Simulation summary

Formula; Space group; System; Functional; Remark; Result
BaZrAs2O8; P-3m1, No. 164; -; HSE06+BSE; -; "exciton binding energy (lowest direct state) 0.813 eV; spectral position of the lowest-energy bright exciton 4.935 eV; refractive index at 589 nm including excitonic effects 1.876"
Fe4GaAl3; Pmmm; -; DFT-r2SCAN; -; compression modulus 141 GPa
Cs2ZrCl4Br2; C2/m; -; WC; doubtful; me* 2.35 m0
Ga2CrS4; P-1, No. 2; -; r2SCAN+rVV10; -; "average partial charge on gallium by Bader partitioning 1.27 e; average partial charge on chromium by Bader partitioning 1.28 e; average partial charge on sulfur by Bader partitioning -0.96 e"
Al2TiCl8; C2/c, No. 15; -; r2SCAN+U+rVV10; -; me* 39.00 m0
NaHgPaCl6; P-31c, No. 163; -; r2SCAN+rVV10; -; "formation energy relative to the convex hull 90 meV/atom; cohesive energy (E_coh) 3.70 eV atom⁻¹; density ρ 3.37 g/cm3; E_form (SOC) -1.853 eV atom⁻¹"
diamond (carbon); -; point defect Li_C; DFT-HSE06; -; "reorganization energy for electron capture by the q = 0 defect 0.34 eV; average vibrational quantum for electron capture by a centre of charge 0 75 meV; lower limit of the Huang-Rhys parameter for electron capture at q = 0 4.6; classical barrier height Eb for radiationless electron capture at defect charge 0 4.91 eV; emission maximum assuming radiative electron capture by a center of charge 0 2.60 eV"
m-zirconium oxide; -; (Hf_Zr + Mg_Zr) complex; DFT-HSE06; shallow levels aren't counted; lowest stable charge state -2 e
Sc6PdCu2; Immm, No. 71; -; DFT-r2SCAN; -; "Sc 3d orbital occupancy per atom 1.9; occupied Sc 3d band center relative to the Fermi level -1.33 eV; Pd 4d orbital occupancy per atom 9.3; occupied Pd 4d band center relative to the Fermi level -3.61 eV; Cu 3d orbital occupancy per atom 9.7; occupied Cu 3d band center relative to the Fermi level -3.59 eV"
trilithium niobate; I-43m, No. 217; point defect v_O, 24g (0.12, 0.12, 0.64); r2SCAN with HSE06 band edges; further charges may be stable; "E(+2/+1) - E_VBM 3.50 eV; E_CBM - E(+2/+1) 2.01 eV; E(+1/0) - E_VBM 4.46 eV; E_CBM - E(+1/0) 1.05 eV"
CaFe2O4-type strontium yttrate; -; one strontium and one yttrium atom with their lattice sites swapped, charge: 0; DFT-r2SCAN; -; energy cost of swapping two nearby atoms 1.43 eV
Er5Au2Sb; I4/mcm, No. 140; -; DFT-r2SCAN; -; "Er 5d partial density of states at the Fermi level per eV per Er atom 0.88; Au 5d partial density of states at the Fermi level per eV per Au atom 0.072; Sb 5s partial density of states at the Fermi level per eV per Sb atom 0.015; Sb 5p partial density of states at the Fermi level per eV per Sb atom 0.15"
BaVO3; Pm-3m; -; r2SCAN+U; -; N(EF) 0.30 per eV per atom
bismuth orthoborate; R3m, No. 160; -; DFT-HSE06; -; calculated E_gap 4.46 eV
Sc2Fe2Al; Immm, No. 71; -; PBEsol+DMFT; -; "maximum dynamically screened moment of a d shell in the paramagnetic state 0.836 μB; largest instantaneous d-shell magnetic moment 1.948 μB; m*/m_band 1.838"
Co2PdNi6; C2/m, No. 12; -; SevenNet-l3i5 (machine-learned potential); -; compression modulus 222 GPa